DFT results

Compound & Space group & System & Method & Remark & Result \\
\hline
C22H24O16Sm2 & P-1 & - & r2SCAN+rVV10 & - & elastic constant C24 2.3 GPa; elastic constant C25 2.4 GPa; elastic constant C26 -5.2 GPa; elastic constant C34 12.4 GPa; elastic constant C35 6.1 GPa; elastic constant C36 3.1 GPa \\
rubidium zinc indium bromide RbZnInBr6 & P312 & - & r2SCAN+D3(BJ)+SOC & - & formation energy per atom -1.4 eV per atom \\
sodium lithium strontium telluride NaLi3Sr2Te4 & Cm & - & HSE06+BSE & - & binding energy E_bind of the lowest momentum-direct exciton 0.445 eV; real part of the complex refractive index at 589 nm with excitonic effects 2.601 \\
Cd2ZnSeTe2 & I-4m2 & +1.2% [001]/[100] shear strain & B1WC & doubtful: the k-mesh, or the interpolation on it, may be too coarse & calculated minimum vertical band gap 1.386 eV \\
SrAcB12 & Fm-3m & - & r2SCAN meta-GGA & - & volume-normalized absorption cross section of a small nanosphere in water (400–700 nm) 5.0 μm²/μm³; volume-normalized absorption cross section of a small nanosphere in water (700–1350 nm) 25 μm²/μm³ \\
UNp2TaN4 & P2/m & - & r2SCAN meta-GGA & - & mean atomic volume 13 Å³/atom \\
LaRhPd2Ga4 intermetallic & R-3m & - & r2SCAN meta-GGA & - & principal component of the electric field gradient at the lanthanum site 6.09 ×10²¹ V/m²; lanthanum electric field gradient (EFG) asymmetry parameter 0.00; La NQCC (absolute value) 30.3 MHz; frequency of the uppermost La NQR line 6.50 MHz; principal component of the electric field gradient at the palladium site -1.49 ×10²¹ V/m²; palladium electric field gradient (EFG) asymmetry parameter 0.00 \\
MnCu7 intermetallic & I4/mmm & - & r2SCAN meta-GGA & - & shear modulus G 55 GPa; elastic modulus 148 GPa \\
cubic SrTiO3 (110)/orthorhombic ZrGeTe4 (010) & - & - & r2SCAN+rVV10 & - & work of interfacial separation 0.364 J/m²; shortest interatomic distance across the interface 2.79 Å; potential step due to the interface dipole 0.0809 eV \\
zinc indium telluride Zn3In2Te6 & R3 & - & r2SCAN+rVV10 & - & elastic constant C15 -0.5 GPa \\
Cu2FeSiSe4 & I-42m & - & r2SCAN meta-GGA & - & bulk elastic modulus 72 GPa \\
HfSiF8 & P-421m & - & r2SCAN+rVV10 & - & mass per unit volume 3.01 g/cm³; energy above the lowest-energy combination of other phases 159 meV/atom; atomisation energy per atom 5.46 eV per atom \\
Ti2Au3 intermetallic & C2/m & - & r2SCAN meta-GGA & - & magnetic moment 0.4 μB per atom \\
tetragonal AgAlSe2 (101)/tetragonal CuInSe2 (101) interface & - & - & r2SCAN+rVV10 with dielectric-dependent hybrid r2SCAN band edges & not checked against measurements & valence band discontinuity ΔEv (positive if higher in AgAlSe2) -0.98 eV; conduction band discontinuity ΔEc (positive if higher in AgAlSe2) 1.02 eV \\
ZnTe0.622S0.378 & F-43m & random alloy & r2SCAN+rVV10 & - & mean atomic volume 24 Å³/atom \\
Nb2TaMo3 intermetallic & P4mm & - & r2SCAN meta-GGA & - & ρλ along the c-axis 10.95 10⁻¹⁶ Ω m² \\